Simulation summary

crystal	symmetry	method	result
Mo₂SrSi₂C	P4/mmm	DFT (r2SCAN)	quadrupole coupling size (Mo) 9.22 MHz; highest NQR line (Mo) 2.67 MHz; field gradient Vzz (Si) 1.34 ×10²¹ V/m²; field gradient's asymmetry (Si) 0.00; field gradient Vzz (C) 2.81 ×10²¹ V/m²; field gradient's asymmetry (C) 0.00
AlPdYb	Pnma	DFT (r2SCAN)	quadrupole coupling size (Al) 4.35 MHz; highest NQR line (Al) 1.30 MHz
Ba4BiSbO	I4mm	r²SCAN+rVV10	quadrupole coupling size (Sb) 35.7 MHz; highest NQR line (Sb) 10.7 MHz; field gradient Vzz (O) 2.79 ×10²¹ V/m²; field gradient's asymmetry (O) 0.00; quadrupole coupling size (O) 1.73 MHz; highest NQR line (O) 0.518 MHz
BiZnPt₆	P4/mmm	DFT (r2SCAN)	quadrupole coupling size (Bi) 117 MHz; highest NQR line (Bi) 19.4 MHz
Co₂SmGe₂	I4/mmm	DFT (r2SCAN)	quadrupole coupling size (Ge) 41.6 MHz; highest NQR line (Ge) 6.94 MHz
ZrSrTeO₆	P3̄1c	DFT (r2SCAN)	quadrupole coupling size (O) 6.10 MHz; highest NQR line (O) 1.82 MHz
Zr3O	R-3c	DFT (r2SCAN)	quadrupole coupling size (O) 0.147 MHz; highest NQR line (O) 0.044 MHz
AcRhPO	P4/nmm	DFT (r2SCAN)	quadrupole coupling size (O) 0.773 MHz; highest NQR line (O) 0.232 MHz
AlIn₃Zn₄Ca₂	P4̄m2	DFT (r2SCAN)	quadrupole coupling size (Al) 5.15 MHz; highest NQR line (Al) 1.55 MHz
OsRbH₂Cl₈	P1̄	r²SCAN+rVV10	quadrupole coupling size (H) 0.149 MHz; highest NQR line (H) 0.112 MHz
Sr2PdCuGa4	Amm2	DFT (r2SCAN)	quadrupole coupling size (Cu) 11.7 MHz; highest NQR line (Cu) 6.55 MHz
Sr2CoCuSn4	Amm2	DFT (r2SCAN)	quadrupole coupling size (Cu) 10.5 MHz; highest NQR line (Cu) 5.33 MHz
Sc₂BaP₂	P3̄m1	r²SCAN+rVV10	quadrupole coupling size (Sc) 6.59 MHz; highest NQR line (Sc) 1.34 MHz; field gradient Vzz (P) 1.48 ×10²¹ V/m²; field gradient's asymmetry (P) 0.05
TaHfAs	Pnma	DFT (r2SCAN)	quadrupole coupling size (Ta) 1147 MHz; highest NQR line (Ta) 239 MHz; field gradient Vzz (As) 5.74 ×10²¹ V/m²; field gradient's asymmetry (As) 0.44; quadrupole coupling size (As) 43.2 MHz; highest NQR line (As) 22.3 MHz
NiCo	C2/m	DFT (r2SCAN)	quadrupole coupling size (Ni) 1.79 MHz; highest NQR line (Ni) 1.03 MHz
ZrBi₃K₃S₈	R3̄m	r²SCAN+rVV10	quadrupole coupling size (Bi) 43.8 MHz; highest NQR line (Bi) 7.13 MHz; field gradient Vzz (Zr) 2.14 ×10²¹ V/m²; field gradient's asymmetry (Zr) 0.00; quadrupole coupling size (Zr) 9.13 MHz; highest NQR line (Zr) 2.74 MHz
AlIr₂LaCa	Imm2	DFT (r2SCAN)	quadrupole coupling size (La) 60.4 MHz; highest NQR line (La) 12.7 MHz; field gradient Vzz (Al) 4.84 ×10²¹ V/m²; field gradient's asymmetry (Al) 0.41; quadrupole coupling size (Al) 17.2 MHz; highest NQR line (Al) 4.99 MHz
CrMn₃Mg₂S₈	C2/m	DFT (r2SCAN)	quadrupole coupling size (Cr) 5.66 MHz; highest NQR line (Cr) 2.84 MHz
ScBeRbTe₃	Cmcm	r²SCAN+rVV10	quadrupole coupling size (Be) 0.234 MHz; highest NQR line (Be) 0.134 MHz; field gradient Vzz (Sc) 1.74 ×10²¹ V/m²; field gradient's asymmetry (Sc) 0.44; quadrupole coupling size (Sc) 9.28 MHz; highest NQR line (Sc) 1.95 MHz
C8H12FNO4S	P-1	r²SCAN+rVV10	quadrupole coupling size (S) 20.7 MHz; highest NQR line (S) 10.4 MHz; field gradient Vzz (F) 22.6 ×10²¹ V/m²; field gradient's asymmetry (F) 0.09
V₂EuSr₂O₈	R3̄m	DFT (r2SCAN)	quadrupole coupling size (Eu) 557 MHz; highest NQR line (Eu) 167 MHz; field gradient Vzz (V) -0.71 ×10²¹ V/m²; field gradient's asymmetry (V) 0.00; quadrupole coupling size (V) 0.890 MHz; highest NQR line (V) 0.191 MHz
Sc₂Ba₂Sb₂S	I4/mmm	r²SCAN+rVV10	quadrupole coupling size (Sc) 29.3 MHz; highest NQR line (Sc) 6.13 MHz; field gradient Vzz (Sb) -0.80 ×10²¹ V/m²; field gradient's asymmetry (Sb) 0.00; quadrupole coupling size (Sb) 10.6 MHz; highest NQR line (Sb) 3.17 MHz
VCuP₂S₆	P1	r²SCAN+rVV10	quadrupole coupling size (V) 9.39 MHz; highest NQR line (V) 1.94 MHz
Sc₃NaCl₈	R3̄m	r²SCAN+rVV10	quadrupole coupling size (Sc) 2.00 MHz; highest NQR line (Sc) 0.423 MHz